compound & symmetry & functional & remark & result \\
\hline
Hf2Ti2In & Pmmm & r²SCAN & - & unit cell volume (10 atoms) 201.3 Å³; volume per atom 20.13 Å³ \\
Ce$_3$MnGaS$_7$ & P6$_3$ & r²SCAN & - & unit cell volume 540.0 Å³; number of atoms in the cell 24 \\
Mg5Se3Te2 & Imm2 & PBEsol+D3(BJ) & - & unit cell volume (20 atoms) 570.9 Å³ \\
YMo$_2$Si$_2$C & P4/mmm & SevenNet-l3i5 (machine-learned potential) & - & unit cell volume (Z = 1) 93.55 Å³ \\
PdAu$_2$Te$_6$ & P$\bar{3}$1m & r²SCAN+rVV10 & - & unit cell volume 228.2 Å³; number of atoms in the cell 9; volume per atom 25.35 Å³ \\
PbZnSe$_2$ & P3m1 & PET-MAD-S 1.6 (machine-learned potential) & - & unit cell volume (Z = 1) 120.0 Å³; volume per atom 29.99 Å³ \\
AgNO$_2$ & Imm2 & r²SCAN & - & unit cell volume 107.4 Å³; number of formula units Z 2 \\
MgHgS$_2$ & P3m1 & rSCAN & - & unit cell volume 97.66 Å³; number of formula units Z 1 \\
Sr2Ni3ZnGa4 & P-4m2 & HSE & doubtful: it relaxed to a cell whose proportions differ from the given one's by over 8% & unit cell volume 184.8 Å³; number of formula units Z 1 \\
C4H8N10O6 & P21/c & r²SCAN+rVV10 & - & unit cell volume (Z = 2) 509.0 Å³; volume per atom 9.090 Å³ \\
La$_4$Au$_3$Zn & Pmm2 & HSEsol+SOC & - & unit cell volume 215.2 Å³; number of formula units Z 1 \\
Na$_2$ZnSn & Cmcm & r²SCAN & - & unit cell volume (Z = 4) 422.6 Å³ \\
FePd$_2$Ag & P4/mmm & r²SCAN & - & unit cell volume (4 atoms) 60.20 Å³ \\
Sr$_2$HfTiO$_6$ & P4mm & MACE-MPA-0 (machine-learned potential) & - & unit cell volume 133.0 Å³; number of formula units Z 1 \\
ordered SrTe$_{0.25}$Se$_{0.75}$ & I4/mmm & r²SCAN & - & unit cell volume 1046 Å³; number of atoms in the cell 32 \\
La$_2$MgTiO$_6$ & P2$_1$/c & HSE & - & unit cell volume 243.0 Å³; number of atoms in the cell 20 \\